Ba3P3O10Cl (Pca21) / PBE+D3 / cell volume: 1136 Å³ / number of formula units Z: 4
L12 Pt3Ga (Pm-3m, no. 221) / r2SCAN / volume of the conventional unit cell: 59.68 Å³ / number of atoms in the cell: 4
rhombohedral strontium calcium oxide (SrCaO2) (R-3m, no. 166) / PBEsol / cell volume (hexagonal axes): 181.6 Å³ / number of atoms in the cell: 12 / volume per atom: 15.14 Å³
orthorhombic Mn2Fe3Pt2Ni intermetallic (Pmm2, no. 25) / SevenNet-l3i5 (machine-learned potential) (remark: not the ground state) / unit cell volume (Z = 1): 98.69 Å³
rhombohedral indium gallium magnesium oxide (InGaMgO4) (R3m, no. 160) / PBEsol / unit cell volume (hexagonal axes, Z = 3): 245.3 Å³
orthorhombic titanium osmium oxide (Ti11OsO24) (C222, no. 21) / r2SCAN+U / unit cell volume (72 atoms): 831.6 Å³
trigonal scandium tantalum phosphide (ScTaP2) (P-3m1, no. 164) / PET-MAD-S 1.6 (machine-learned potential) / conventional cell volume (8 atoms): 140.0 Å³
Pd4In3Ga4 (Immm) / r2SCAN / unit cell volume (22 atoms): 390.7 Å³ / volume per atom: 17.76 Å³
fcc La / LDA / conventional cell volume: 130.4 Å³ / number of atoms in the cell: 4
monoclinic zirconium palladium nickel arsenide (Zr3PdNi3As4) (Pm, no. 6) / r2SCAN / conventional cell volume (11 atoms): 182.7 Å³
rhombohedral lutetium indium gallium nitride (Lu2In2GaN5) (R-3m, no. 166) / PBE0 / conventional cell volume (hexagonal axes): 366.9 Å³ / number of formula units Z: 3
tetragonal strontium zirconium ruthenium oxide (Sr2ZrRuO6) (P4/mmm, no. 123) / MACE-MPA-0 (machine-learned potential) (remark: not the ground state) / volume of the conventional unit cell (10 atoms): 137.8 Å³
Nb15In (Pm-3m) / PET-OMat-S (machine-learned potential) / unit cell volume: 296.7 Å³ / number of formula units Z: 1
tetragonal calcium osmium platinum silicide (CaOsPtSi2) (I-4m2, no. 119) / PBEsol / cell volume (Z = 2): 166.7 Å³ / volume per atom: 16.67 Å³
In2Ga2SSe3 (P3m1) / PBE+D3(BJ) / unit cell volume (8 atoms): 208.7 Å³
tetragonal samarium iridium silicide (SmIr2Si2) (I4/mmm, no. 139) / PBE / cell volume (10 atoms): 169.7 Å³
monoclinic HfZr2MoC2N2 (Cm, no. 8) / PBEsol / unit cell volume (16 atoms): 193.2 Å³
tetragonal MgCd5Zn4Sn2 intermetallic (I4/mmm, no. 139) / PET-OMAD-S (machine-learned potential) / volume of the conventional unit cell: 471.7 Å³ / number of atoms in the cell: 24
Sr2PtIn6 (P-3m1) / PET-OMat-S (machine-learned potential) / unit cell volume (Z = 1): 242.5 Å³ / volume per atom: 26.95 Å³
monoclinic sodium tantalum niobium oxide (Na2TaNbO6) (C2, no. 5) / PBE / cell volume V: 277.5 Å³ / number of formula units Z: 2 / volume per atom: 13.88 Å³
triclinic Ir3BSb (P-1, no. 2) / r2SCAN+rVV10 / unit cell volume: 1247 Å³ / number of atoms in the cell: 80
monoclinic Cs4Au2HCl (P2/m, no. 10) / PET-OMat-S (machine-learned potential) / unit-cell volume: 363.1 Å³ / number of atoms in the cell: 8
tetragonal scandium indium nitride (Sc2InN3) (I4/mmm, no. 139) / WC / cell volume (12 atoms): 140.3 Å³
orthorhombic chromium fluoride (CrF2) (Pbcn, no. 60) / r2SCAN+U+rVV10 / unit-cell volume (Z = 4): 149.6 Å³
HfNb2O5 (P21/c) / r2SCAN / volume of the conventional unit cell (Z = 8): 718.7 Å³
Cd5PbTe6 (C2/m) / PET-MAD-S 1.6 (machine-learned potential) / cell volume V: 701.6 Å³ / number of formula units Z: 2 / volume per atom: 29.23 Å³
orthorhombic cesium silver iodide (Cs2AgI5) (Pmm2, no. 25) / r2SCAN+rVV10 / conventional cell volume (Z = 2): 706.2 Å³ / volume per atom: 44.14 Å³
hexagonal barium gold phosphide (BaAuP) (P-6m2, no. 187) / PET-OMat-S (machine-learned potential) / cell volume: 237.8 Å³ / number of formula units Z: 3
monoclinic barium phosphide (BaP4) (P21/c, no. 14) / PBEsol / cell volume (Z = 2): 269.7 Å³
tetragonal lithium manganese palladium fluoride (LiMnPdF6) (P42nm, no. 102) / r2SCAN / cell volume: 217.3 Å³ / number of formula units Z: 2 / volume per atom: 12.07 Å³
hexagonal SrCdOSe (P63mc, no. 186) / MS1 / volume of the conventional unit cell: 188.7 Å³ / number of formula units Z: 2
tetragonal Ca2LaZn3 intermetallic (P4/mmm, no. 123) / r2SCAN / volume of the unit cell (Z = 1): 150.9 Å³ / volume per atom: 25.15 Å³